Simulation summary

Compound, Space group, Theory, Result
ZrTaNi₂, "Amm2, No. 38", r²SCAN, bulk resistivity times mean free path along the axis where the product is largest 18.7 ×10⁻¹⁶ Ω m²
Y2MgIn3, Fmmm, r²SCAN, bulk resistivity times mean free path along the axis where the product is largest 27.8 ×10⁻¹⁶ Ω m²
Ce₆Os₂Pb, "C2/m, No. 12", r²SCAN, bulk resistivity times mean free path along the axis where the product is largest 34.5 ×10⁻¹⁶ Ω m²; current spin polarisation P -50 %
Ba₃Ru₂O₉, "R-3c, No. 167", r²SCAN, bulk resistivity times mean free path along the axis where the product is largest 149 ×10⁻¹⁶ Ω m²; current spin polarisation P 100 %